First-principles data

With DFT (PBEsol), we obtain for Fe4Si3Sn5 (space group C2, No. 5) a unit cell volume of 440.4 Å³ and a number of formula units Z of 2.
With r2SCAN meta-GGA, we obtain for NpO2Cl2 (space group Pnma) a unit cell volume of 428.4 Å³ and a number of formula units Z of 4.
With r²SCAN+U, we obtain for CrF6LiNa2 (space group P2_1/c, No. 14) a unit cell volume (20 atoms) of 218.4 Å³.
Calculations on Al2C8HfTa4Zr (space group P1, No. 1) with DFT (PBEsol) yield a unit cell volume of 176.4 Å³, a number of formula units Z of 1 and a volume per atom of 11.03 Å³.